{"compound": "hexagonal Mn₄AuGeC₂", "space_group": "No. 187", "method": "r²SCAN", "net moment [μB per atom]": 0.00}
{"compound": "Rb3TaPoSe3", "space_group": "R3m", "method": "HSE06", "theoretical band gap [eV]": 2.77}
{"compound": "orthorhombic Mg₅Rh₆Te", "space_group": "No. 65", "method": "r²SCAN", "states at Fermi level with spin-orbit coupling [per eV per atom]": 0.24}
{"compound": "orthorhombic ordered K₀.₅Li₀.₅Br", "space_group": "No. 63", "method": "r²SCAN+rVV10", "hole mass (along c) [m_e]": 0.51, "hole mass (along b) [m_e]": 8.8, "hole mass (along a) [m_e]": 34}
{"compound": "orthorhombic ZrTaAl", "space_group": "No. 74", "method": "r²SCAN", "mean Bader charge (Zr) [e]": 1.21, "mean Bader charge (Ta) [e]": -0.95, "mean Bader charge (Al) [e]": -0.26}
{"compound": "Cs2PdCl4", "space_group": "P4/mmm", "method": "r²SCAN+rVV10", "electron density of states mass [m_e]": 3.1, "effective density of conduction states at 300 K [per cm³]": 1.4e+20, "distance to the next conduction band [eV]": 3.50, "hole mass [m_e]": 16, "hole density of states mass [m_e]": 15, "effective density of valence states at 300 K [per cm³]": 1.5e+21}
{"compound": "orthorhombic bismuth(III) chloride", "space_group": "No. 62", "method": "r²SCAN+rVV10", "energy of formation [eV per atom]": -1.22, "experiment": "BiCl3 (phase not stated): formation enthalpy = -379.1 kJ/mol (298 K)"}
{"compound": "orthorhombic HfVPt₂", "space_group": "No. 74", "method": "r²SCAN+SOC", "density of states within about 0.4 eV of the Fermi level [states/eV per atom]": 0.738}
{"compound": "HfRuAl5", "space_group": "P4/mmm", "method": "r²SCAN", "field gradient Vzz (Hf) [×10²¹ V/m²]": -11.7, "field gradient's asymmetry (Hf)": 0.00, "quadrupole coupling size (Hf) [MHz]": 955, "highest NQR line (Hf) [MHz]": 205, "field gradient Vzz (Ru) [×10²¹ V/m²]": 0.56, "field gradient's asymmetry (Ru)": 0.00}
{"compound": "monoclinic ordered Hg₀.₂₅Zn₀.₇₅Te", "space_group": "No. 6", "system": "Cl-for-Te substitution (ClTe) (site 1 of 4), substituted fraction x = 1/16", "method": "r²SCAN-L", "theoretical widest gap near the Fermi level [eV]": 0.749, "theoretical gap between filled and empty levels [eV]": 0.000}
{"compound": "rhombohedral ordered In₀.₆Ga₀.₄As₀.₂Sb₀.₈", "space_group": "No. 160", "method": "HSE06", "volume [Å³ per atom]": 31.3}
{"compound": "Mg2PtIn", "space_group": "P63/mmc", "method": "r²SCAN", "interband ε2 (0.5 eV)": 30, "interband ε2 (0.75 eV)": 29, "interband ε2 (1 eV)": 17, "interband ε2 (1.25 eV)": 10, "interband ε2 (1.5 eV)": 9.7, "interband ε2 (2 eV)": 20}
{"compound": "amorphous Zr57Ta43 oxide", "method": "r²SCAN+rVV10", "remark": "a learned potential made the glass; this method failed its lab check; its conductivities tend to be low", "Allen-Feldman thermal conductivity (600 K) [W/(m K)]": 1.02}
{"compound": "trigonal Pt₃CuAl₂", "space_group": "No. 156", "method": "PBEsol", "remark": "without LO-TO splitting", "top optical phonon [cm⁻¹]": 393}
{"compound": "trigonal WMo₂Te₂Se₄", "space_group": "No. 156", "method": "r²SCAN+rVV10 shifted to the HSE06 gap", "theoretical onset above band gap [eV]": 0.70, "onset of direct absorption at 10 per μm [eV]": 1.70, "direct absorption at 589 nm [per μm]": 25, "efficiency of an ideal solar cell 0.5 μm thick by direct absorption [%]": 14.5}
{"compound": "monoclinic ZnMnGe₂O₆", "space_group": "No. 15", "method": "r²SCAN+U", "bulk modulus [GPa]": 83}